DFT results

We ran r2SCAN+rVV10 on double perovskite Cs2LiLuCl6 and found that its V_zz at the Cs nucleus is 0.00 ×10²¹ V/m², its V_zz at the Li nucleus is 0.00 ×10²¹ V/m², its V_zz at the Lu nucleus is 0.00 ×10²¹ V/m², its V_zz at the Cl nucleus is 5.15 ×10²¹ V/m², its (V_xx − V_yy)/V_zz at the Cl site is 0.00 and its Cl NQCC (absolute value) is 10.2 MHz. When La2PtAs [Cmcm] is calculated with r2SCAN+rVV10, the V_zz at the As nucleus is 1.24 ×10²¹ V/m², the (V_xx − V_yy)/V_zz at the As site is 0.91, the As NQCC (absolute value) is 9.31 MHz and the highest nuclear quadrupole resonance frequency of arsenic is 5.26 MHz. We ran r2SCAN+rVV10 on Ca2CdAsP [Cmc21] and found that its V_zz at the P nucleus is -4.68 ×10²¹ V/m² and its (V_xx − V_yy)/V_zz at the P site is 0.36. When NaV3F10 [C2/c] is calculated with r2SCAN+U, the V_zz at the Na nucleus is -2.49 ×10²¹ V/m², the (V_xx − V_yy)/V_zz at the Na site is 0.05, the Na NQCC (absolute value) is 6.26 MHz and the highest nuclear quadrupole resonance frequency of sodium is 3.13 MHz. We ran r2SCAN+U on Cs2SrPuO4 [P2/m] and found that its V_zz at the Sr nucleus is 11.3 ×10²¹ V/m², its (V_xx − V_yy)/V_zz at the Sr site is 0.51, its Sr NQCC (absolute value) is 83.0 MHz and its highest nuclear quadrupole resonance frequency of strontium is 13.5 MHz. When LaPd2Au [Pmma] is calculated with r2SCAN, the V_zz at the La nucleus is 1.94 ×10²¹ V/m², the La NQCC (absolute value) is 9.69 MHz and the highest nuclear quadrupole resonance frequency of lanthanum is 1.98 MHz. When Ca8Zn3CoSi8O28 [P-4] is calculated with r2SCAN+U, the V_zz at the Co nucleus is 1.18 ×10²¹ V/m², the (V_xx − V_yy)/V_zz at the Co site is 0.00, the Co NQCC (absolute value) is 11.9 MHz and the highest nuclear quadrupole resonance frequency of cobalt is 2.56 MHz. We ran r2SCAN+U on Li4FeW2SbO12 [P1] and found that its V_zz at the Fe nucleus is 2.29 ×10²¹ V/m², its (V_xx − V_yy)/V_zz at the Fe site is 0.41, its V_zz at the Sb nucleus is -2.78 ×10²¹ V/m², its (V_xx − V_yy)/V_zz at the Sb site is 0.35, its Sb NQCC (absolute value) is 36.5 MHz and its highest nuclear quadrupole resonance frequency of antimony is 10.7 MHz. We ran r2SCAN+U on CaSnVF6 [P-31c] and found that its V_zz at the Ca nucleus is 2.46 ×10²¹ V/m², its (V_xx − V_yy)/V_zz at the Ca site is 0.00, its Ca NQCC (absolute value) is 2.43 MHz, its highest nuclear quadrupole resonance frequency of calcium is 0.520 MHz, its V_zz at the Sn nucleus is 0.47 ×10²¹ V/m² and its (V_xx − V_yy)/V_zz at the Sn site is 0.00. When Y3ScGa12 [P4/mmm] is calculated with r2SCAN, the V_zz at the Sc nucleus is -0.94 ×10²¹ V/m², the (V_xx − V_yy)/V_zz at the Sc site is 0.00, the Sc NQCC (absolute value) is 5.01 MHz and the highest nuclear quadrupole resonance frequency of scandium is 1.07 MHz. When Ta14NbW [Cmmm] is calculated with r2SCAN, the V_zz at the Nb nucleus is 1.71 ×10²¹ V/m², the (V_xx − V_yy)/V_zz at the Nb site is 0.12, the Nb NQCC (absolute value) is 13.2 MHz, the highest nuclear quadrupole resonance frequency of niobium is 2.20 MHz, the V_zz at the W nucleus is -2.95 ×10²¹ V/m² and the (V_xx − V_yy)/V_zz at the W site is 0.03. When PrSF [P4/nmm] is calculated with r2SCAN, the V_zz at the S nucleus is -2.60 ×10²¹ V/m², the (V_xx − V_yy)/V_zz at the S site is 0.00, the S NQCC (absolute value) is 4.36 MHz, the highest nuclear quadrupole resonance frequency of sulfur is 2.18 MHz, the V_zz at the F nucleus is 1.08 ×10²¹ V/m² and the (V_xx − V_yy)/V_zz at the F site is 0.00. We ran r2SCAN on Ba2Pd4In3Bi [P-4m2] and found that its V_zz at the Ba nucleus is -1.21 ×10²¹ V/m², its (V_xx − V_yy)/V_zz at the Ba site is 0.09, its Ba NQCC (absolute value) is 6.91 MHz, its highest nuclear quadrupole resonance frequency of barium is 3.46 MHz, its V_zz at the Bi nucleus is -31.2 ×10²¹ V/m² and its (V_xx − V_yy)/V_zz at the Bi site is 0.00. We ran r2SCAN+rVV10 on Ba8Pt3Cu [R-3m] and found that its V_zz at the Cu nucleus is -0.76 ×10²¹ V/m², its (V_xx − V_yy)/V_zz at the Cu site is 0.00, its Cu NQCC (absolute value) is 4.03 MHz and its highest nuclear quadrupole resonance frequency of copper is 2.01 MHz. We ran r2SCAN+rVV10 on C14H12B2O4 [P21/c] and found that its V_zz at the B nucleus is 3.07 ×10²¹ V/m², its (V_xx − V_yy)/V_zz at the B site is 0.44, its B NQCC (absolute value) is 3.01 MHz and its highest nuclear quadrupole resonance frequency of boron is 1.55 MHz. We ran r2SCAN+U on AgCoRuF6 [P-31c] and found that its V_zz at the Ru nucleus is 17.9 ×10²¹ V/m², its (V_xx − V_yy)/V_zz at the Ru site is 0.00, its Ru NQCC (absolute value) is 199 MHz, its highest nuclear quadrupole resonance frequency of ruthenium is 59.7 MHz, its V_zz at the F nucleus is -9.83 ×10²¹ V/m² and its (V_xx − V_yy)/V_zz at the F site is 1.